Calculations on Zn2VO(PO4)2 (space group I4cm) with r2SCAN+U yield a net moment of 0.00 μB/atom. Calculations on Co₄Mo₃Sn₂ (space group P3̄m1) with DFT-r2SCAN yield a net moment of 0.80 μB/atom. With r2SCAN+U, we obtain for NH₄NiGa₂(PO₄)₃·2H₂O (space group C2/c) a net moment of 0.07 μB/atom. Calculations on Ba2VF8 (space group C2/m) with r2SCAN+U yield a net moment of 0.09 μB/atom. With DFT-r2SCAN, we obtain for Pd14PtCu (space group Amm2) a net moment of 0.36 μB/atom. With DFT-r2SCAN, we obtain for Cs₂NdO₁₅P₅ (space group Cc) (remark: 4f moments left out) a net moment of 0.00 μB/atom. Calculations on Co₃Ga₄Ge₄Ni (space group I4̄2m) with DFT (LDA) (remark: not the ground state) yield a net moment of 0.07 μB/atom. With r2SCAN+rVV10, we obtain for C₂₈H₂₄CoN₄O₁₀ (space group P1̄) a net moment of 0.00 μB/atom.